First-principles data

formula & space group & case & method & remark & result \\
\hline
Li$_3$LaU$_2$Se$_6$ & No. 12 & - & HSE06 hybrid DFT & - & calculated band gap 0.68 eV \\
Ti$_2$CO & No. 166 & - & phonons alone in r2SCAN, at 300 K & - & mean free path of electrons at 300 K in r2SCAN 6.0 nm \\
Li$_4$CuH$_5$ & No. 166 & - & r2SCAN meta-GGA & - & electron mass (in the ab plane) 0.21 m_e; electron mass (along c) 0.26 m_e \\
Sr$_3$Mg$_2$Cu$_2$Sb$_4$ & No. 164 & - & r2SCAN + SOC & The undoped crystal's own electrons and holes change the coefficient by 10 μV/K or more up to 10¹⁸ per cm³ at 600 K and up to 10¹⁹ at 900 K, and the second set's often at heavier doping and lower temperature too. Those values hang on the gap, and on giving electrons and holes the same relaxation time. r2SCAN usually makes a gap too narrow. HSE06 gives these bands a gap of 0.60 eV & undoped Seebeck coefficient (300 K) 255 μV/K; undoped Seebeck coefficient (600 K) 105 μV/K; undoped Seebeck coefficient (900 K) 61 μV/K \\
RaGaSiH & No. 156 & - & r2SCAN meta-GGA & - & volume 22.1 Å³ per atom \\
Ti$_6$AuAs$_2$ & No. 189 & (10-10) facet, d$_{slab}$ = 18.2 Å & DFT (PBEsol) & - & density of states within about 0.2 eV of the Fermi level 1.067 states/eV per atom \\
Ca$_6$Ga$_2$Sb & No. 71 & 121Sb Mössbauer spectroscopy & r2SCAN meta-GGA & - & mean isomer shift against InSb 0.68 mm/s \\
alpha-trisilicon tetranitride & - & Zn at an interstitial site & HSE06 hybrid DFT & - & transition level above valence band (+2/+1) 2.71 eV; transition level below conduction band (+2/+1) 3.42 eV; transition level above valence band (+1/0) 3.43 eV; transition level below conduction band (+1/0) 2.71 eV; transition level above valence band (0/-2) 5.47 eV; transition level below conduction band (0/-2) 0.67 eV \\